BaCaAgAu [Amm2, orthorhombic] / r2SCAN / ε′(633 nm): -5.3 / imaginary part of the dielectric function at 633 nm: 9.0
marcasite-type NiSe2 [Pnnm] / HSE06 / computed band gap E<sub>g</sub>: 1.3 eV
KSrCrF<sub>6</sub> [P-31c, trigonal] / HSE06 / magnitude of the largest Cr magnetic moment within atomic spheres: 2.44 μ_B
LiSbSe<sub>2</sub> (100) surface [Fd-3m, cubic] / r²SCAN+rVV10 / surface ionisation energy: 4.7 eV
Hf<sub>2</sub>Nb<sub>3</sub>Te<sub>4</sub> [Cm, monoclinic], +3.6% shear strain between [001] and [010] / r2SCAN / computed band gap E<sub>g</sub>: 0.0 eV
hexagonal Ti(10-11)/orthorhombic GeS(100) interface / r²SCAN+rVV10 / closest atomic contact across the interface: 2.27 Å / interfacial dipole: -0.68 eV
ZrSiO4 [I41/amd], N on O's site next to P on Si's site / r2SCAN (remark: N_O–P_Si(+5) may not be converged; the host may rearrange around N_O–P_Si(+5); the host may rearrange around N_O(+4)) / E<sub>b</sub> for (N<sub>O</sub>-P<sub>Si</sub>)[5+] formed from N<sub>O</sub>[4+] + P<sub>Si</sub>[+] (energy released on pairing): -1.76 eV
NaCl-type gadolinium monotelluride / r²SCAN+rVV10 / d ln M/d ln V: 0.05 / K: 65.0 GPa
Sc<sub>2</sub>Co<sub>12</sub>P<sub>7</sub> (10-10) surface [P-6, hexagonal], terminated by Co over P, Co and Co and, on the other side, terminated by Co over P and Sc / r2SCAN / mean surface excess energy per unit area: 2.01 J/m² / directionally averaged mean tensile surface stress f: 0.4 N/m
amorphous Al54Mg24Si17B5 oxide / r²SCAN+rVV10 (remark: a learned potential made the glass) / c<sub>v</sub> (harmonic, 100 K): 0.248 J/(g K) / c<sub>v</sub> (harmonic, 150 K): 0.425 J/(g K) / c<sub>v</sub> (harmonic, 200 K): 0.578 J/(g K) / c<sub>v</sub> (harmonic, 250 K): 0.703 J/(g K) / c<sub>v</sub> (harmonic, 300 K): 0.802 J/(g K) / c<sub>v</sub> (harmonic, 400 K): 0.942 J/(g K)
K<sub>3</sub>Ge(OH)S<sub>3</sub>·H<sub>2</sub>O [P-1, triclinic] / r²SCAN+rVV10 / magnetization M: 0.0 μB/atom
Hg<sub>2</sub>ZnS<sub>3</sub> [Cmc2<sub>1</sub>, orthorhombic] / a photodiode's simulation (drift-diffusion, with HSE06's gap and carriers and r²SCAN's spectrum) / PD bandwidth: 7.11 GHz / product of 3 dB bandwidth and QE: 4.32 GHz / photocurrent density at saturation: 3188.2 A/cm² / quantum efficiency under 940 nm illumination: 61 %
CdGa4As4S [R3m], self-trapped electron / r2SCAN (remark: no self-trapped carrier was found) / E<sub>trap</sub>: 0.00 eV
lanthanum orthophosphate [I4<sub>1</sub>/a, tetragonal] / r2SCAN / average electron effective mass: 48.00 m₀
Sr<sub>7</sub>Nb<sub>6</sub>O<sub>21</sub> [R-3, rhombohedral], neutral Sr vacancy, site 3a at 0 0 0, Sr-rich / r2SCAN / formation energy: 3.0 eV
SrRu<sub>2</sub>O<sub>4</sub> [I4<sub>1</sub>md, tetragonal] / r2SCAN / volume per atom: 14 Å³ per atom